DFT results

Task: estimate the PBE result for GeSi₃O₈ (No. 42).
Answer: cell volume V 915.7 Å³, number of formula units Z 4 and volume per atom 19.08 Å³